formula; symmetry; theory; result
TbNiGa4; Cmcm, #63; r2SCAN meta-GGA; "average Tb Bader charge 1.49 e; average Ni Bader charge -0.74 e; average Ga Bader charge -0.19 e"
Tutton salt Tl2Cu(SO4)2·6H2O; -; HSE06 hybrid DFT; theoretical bandgap energy 4.33 eV